Simulation summary

Task: estimate the SevenNet-0 (machine-learned potential) result for BeNaCsF$_4$ (space group P6$_3$).
Answer: volume of the unit cell (14 atoms) 261.2 Å³

Q: What does PBE give for NbTiSr$_2$O$_6$ (space group P4/mmm)?
A: The volume of the unit cell (10 atoms) is 128.5 Å³.

Task: estimate the PET-OMAD-S+D3(BJ) (machine-learned potential) result for InSe (space group P$\bar{1}$) (remark: doubtful: it relaxed to a cell whose proportions differ from the given one's by over 8%).
Answer: volume of the unit cell 95.06 Å³ and number of atoms in the cell 4

Task: estimate the optB88-vdW result for In$_2$Te$_3$ (space group Imm2).
Answer: volume of the unit cell 369.0 Å³ and number of formula units Z 2

Q: What does r2SCAN+rVV10 give for C$_{12}$H$_{11}$ClN$_4$O$_4$ (space group P$\bar{1}$)?
A: The volume of the unit cell (64 atoms) is 627.2 Å³ and the volume per atom is 9.800 Å³.

Task: estimate the PET-MAD-S 1.6 (machine-learned potential) result for Ag5HF4 (space group R-3m).
Answer: volume of the unit cell (hexagonal axes, 30 atoms) 402.5 Å³ and volume per atom 13.42 Å³

Q: What does r2SCAN give for GaInNAs (space group Pmn2$_1$)?
A: The volume of the unit cell (8 atoms) is 149.8 Å³.

Task: estimate the HISS+SOC result for Zn2Hg2SSe3 (space group P3m1).
Answer: volume of the unit cell 197.6 Å³ and number of formula units Z 1